First-principles data

## layered perovskite distrontium ruthenate (I4/mmm), at 15 GPa
MS1 results
density of states within about 0.2 eV of the Fermi level: 0.436 states/eV per atom

## SrCuGe (P63/mmc), +0.8% biaxial strain in the (11-20) plane
PBEsol results
density of states within about 0.2 eV of the Fermi level: 0.775 states/eV per atom
energy relative to the unstrained cell: 0.699 meV/atom
mean in-plane stress, positive in tension: 0.703 GPa

## Mo2IrRh (Cmmm)
LDA (VWN) results
density of states within about 0.2 eV of the Fermi level: 0.562 states/eV per atom
mean Fermi velocity: 6.212 10⁵ m/s

## L12 Ni3Ge (Pm-3m), (311) surface, 6.4 Å film
WC results
density of states within about 0.2 eV of the Fermi level: 1.118 states/eV per atom

## MnNi2InN (manganese nickel indium nitride) (P4/mmm)
MS-B86bl results
density of states within about 0.2 eV of the Fermi level: 0.473 states/eV per atom
spin polarisation near the Fermi level: -40.21 %
largest spin moment on one atom: 3.051 μB

## intermetallic MnPd4 (I4/m)
HLE17 results
remark: not the ground state
density of states within about 0.2 eV of the Fermi level: 0.587 states/eV per atom
spin polarisation near the Fermi level: -19.76 %
largest spin moment on one atom: 4.374 μB

## HgSnSe (mercury tin selenide) (Cmme), +2% biaxial strain in the (001) plane
LDA results
density of states within about 0.2 eV of the Fermi level: 0.125 states/eV per atom
mean in-plane stress, positive in tension: 2.481 GPa

## MnFe3P4 (manganese iron phosphide) (Pmm2)
LDA results
density of states within about 0.2 eV of the Fermi level: 0.776 states/eV per atom

## NiCo6Ge (nickel cobalt germanide) (P-6m2), +0.75% biaxial strain in the (0001) plane
r2SCAN results
density of states within about 0.2 eV of the Fermi level: 0.783 states/eV per atom
spin polarisation near the Fermi level: -60.26 %
largest spin moment on one atom: 1.829 μB
energy relative to the unstrained cell: 1.517 meV/atom
mean in-plane stress, positive in tension: 3.070 GPa

## 4H hexagonal silver, +1% biaxial strain in the (0001) plane
MN12-SX results
density of states within about 0.2 eV of the Fermi level: 0.244 states/eV per atom
mean Fermi velocity: 15.44 10⁵ m/s

## intermetallic Y3Fe2Au (P4/mmm)
PBEsol+SOC results
remark: doubtful: the cell's symmetry or starting geometry may have kept it from a lower structure
density of states within about 0.2 eV of the Fermi level: 0.942 states/eV per atom
largest spin moment on one atom: 2.133 μB

## intermetallic MgPd2Cu, (110) thin film, about 11 Å thick, with Al for the outermost Cu
HSE06 results
density of states within about 0.2 eV of the Fermi level: 0.284 states/eV per atom

## intermetallic Fe3Pt2Pd (P2/m)
PBEsol+SOC results
density of states within about 0.2 eV of the Fermi level: 0.657 states/eV per atom
largest spin moment on one atom: 2.867 μB
largest orbital moment on one atom, in size: 0.066 μB

## intermetallic V6PdPt (Pm-3)
r2SCAN results
density of states within about 0.2 eV of the Fermi level: 1.405 states/eV per atom

## Co2GaGe (cobalt gallium germanide) (Fm-3m)
TM results
density of states within about 0.2 eV of the Fermi level: 0.354 states/eV per atom
mean Fermi velocity: 5.591 10⁵ m/s
spin polarisation near the Fermi level: 33.37 %
largest spin moment on one atom: 0.708 μB

## Y4Sc2C3 (yttrium scandium carbide) (C2/m)
HSE06 results
density of states within about 0.2 eV of the Fermi level: 0.510 states/eV per atom
shear modulus (Hill average): 38.81 GPa
Young's modulus (Hill average): 98.89 GPa
Poisson's ratio (Hill average): 0.274
longitudinal speed of sound in a polycrystal: 5.465 km/s
transverse speed of sound in a polycrystal: 3.049 km/s

## ordered RuGe0.2Si0.8 (P4/mmm)
LDA (VWN) results
density of states within about 0.2 eV of the Fermi level: 0.107 states/eV per atom

## intermetallic Ta2Ru (P4/mmm)
r2SCAN results
density of states within about 0.2 eV of the Fermi level: 0.763 states/eV per atom

## intermetallic Hf2CrMn2Fe (C2/m)
vdW-DF-cx results
remark: doubtful
density of states within about 0.2 eV of the Fermi level: 0.831 states/eV per atom
spin polarisation near the Fermi level: 17.34 %
largest spin moment on one atom: 1.634 μB

## Mn5SbAs4 (Immm)
LDA results
density of states within about 0.2 eV of the Fermi level: 0.419 states/eV per atom
spin polarisation near the Fermi level: 28.79 %
largest spin moment on one atom: 4.151 μB

## intermetallic Nb3Mo2Ru (010) surface (Cmmm), 20.2 Å film
r2SCAN+SOC results
density of states within about 0.2 eV of the Fermi level: 0.647 states/eV per atom

## Fe3Cu4 (R3), +4.5% biaxial strain in the (10-10) plane
HSE12 results
remark: doubtful: the cells may be in different spin or electronic states, so their differences needn't come from the stated change
density of states within about 0.2 eV of the Fermi level: 0.242 states/eV per atom
spin polarisation near the Fermi level: -14.22 %
largest spin moment on one atom: 3.322 μB

## ScTaPt4Ga2 (P-6m2), at 6 GPa
PBEsol results
density of states within about 0.2 eV of the Fermi level: 0.430 states/eV per atom

## TiV3C3 (R3m), +3% biaxial strain in the (0001) plane, other dimensions held
r2SCAN results
density of states within about 0.2 eV of the Fermi level: 0.683 states/eV per atom
energy relative to the unstrained cell: 28.59 meV/atom
mean in-plane stress, positive in tension: 14.24 GPa

## Cu3CS4 (I-42m), +1% uniaxial strain along [001]
HSE06 results
remark: doubtful: the average over energy may be far from the value at the Fermi level itself, and can even change the other way
density of states within about 0.2 eV of the Fermi level: 0.571 states/eV per atom

## intermetallic Zr2TiGa (P4/mmm), on the lattice of Zr2TiSn
PBEsol results
density of states within about 0.2 eV of the Fermi level: 1.106 states/eV per atom
Drude plasma energy (mean over directions): 3.588 eV
Drude plasma energy (in the basal plane): 3.811 eV
Drude plasma energy (along c): 3.092 eV
resistivity times mean free path, ρλ (mean over directions): 12.38 10⁻¹⁶ Ω m²
resistivity times mean free path, ρλ (in the basal plane): 10.86 10⁻¹⁶ Ω m²

## intermetallic Mg2RuCu (P4/mmm), +3% biaxial strain in the (110) plane, other dimensions held
HSE06 results
density of states within about 0.2 eV of the Fermi level: 0.329 states/eV per atom
mean Fermi velocity: 5.650 10⁵ m/s
energy relative to the unstrained cell: 18.63 meV/atom
mean in-plane stress, positive in tension: 6.229 GPa

## intermetallic La2Ir5PtCd (Cm), at 5 GPa
r2SCAN results
density of states within about 0.2 eV of the Fermi level: 0.823 states/eV per atom

## intermetallic MgHf2Pt4Zn (R-3m), +2.4% uniaxial strain along [0001], other dimensions held
PBEsol results
density of states within about 0.2 eV of the Fermi level: 0.501 states/eV per atom
energy relative to the unstrained cell: 7.107 meV/atom
uniaxial stress, positive in tension: 5.419 GPa

## HfSeTe (Pm), 2D sheet, 2 layers
MS-B86bl results
density of states within about 0.2 eV of the Fermi level: 0.113 states/eV per atom

## intermetallic Fe2Co (P-3m1), +2.4% biaxial strain in the (0001) plane
HSE12s results
density of states within about 0.2 eV of the Fermi level: 0.348 states/eV per atom
spin polarisation near the Fermi level: -42.22 %
largest spin moment on one atom: 3.221 μB

## TaFeRh2 (P4/mmm), on the lattice of TaRuRh2
PBEsol results
density of states within about 0.2 eV of the Fermi level: 0.930 states/eV per atom
mean Fermi velocity: 3.430 10⁵ m/s
spin polarisation near the Fermi level: -3.32 %
largest spin moment on one atom: 2.010 μB